Computed values

Q: What does PBE give for CsSrBr3 (cesium strontium bromide) [Pnma, #62]?
A: The volume of the unit cell (20 atoms) is 847.8 Å³.

Q: What does r2SCAN give for kesterite CZTSe [I-4, #82]?
A: The unit cell volume (Z = 2) is 369.6 Å³.

Task: estimate the PBE result for SiGe [Pmma, #51].
Answer: cell volume 87.90 Å³, number of formula units Z 2 and volume per atom 21.98 Å³

Task: estimate the HSE06 result for BeInAlSiN4 [Pc].
Answer: conventional cell volume (16 atoms) 164.8 Å³

Q: What does SevenNet-l3i5+D3(BJ) (machine-learned potential) give for ordered InP0.8As0.2 [R3m, #160]?
A: The unit-cell volume (hexagonal axes, 30 atoms) is 784.9 Å³ and the volume per atom is 26.16 Å³.

Q: What does PET-OMat-S (machine-learned potential) give for V5C4N [R-3m]?
A: The unit cell volume (hexagonal axes, 30 atoms) is 269.0 Å³.

Q: What does PBE+U give for InSbNi2O6 [R3, #146]?
A: The unit cell volume (hexagonal axes) is 343.8 Å³ and the number of formula units Z is 3.

Q: What does LDA give for NiPdIn2 [P4/mmm, #123]?
A: The unit cell volume (4 atoms) is 62.28 Å³.

Q: What does r2SCAN give for CdO (cadmium oxide) [Pm-3n, #223]?
A: The cell volume V (12 atoms) is 243.5 Å³ and the volume per atom is 20.29 Å³.

Task: estimate the r2SCAN result for Li4PtIrO6 [C2, #5].
Answer: unit cell volume 221.8 Å³ and number of atoms in the cell 24

Task: estimate the r2SCAN result for SrZnGe2O6 [C2/c, #15].
Answer: conventional cell volume 577.6 Å³ and number of formula units Z 4

Task: estimate the r2SCAN result for Y5ZrN6 [C2/m, #12].
Answer: unit cell volume 338.2 Å³ and number of formula units Z 2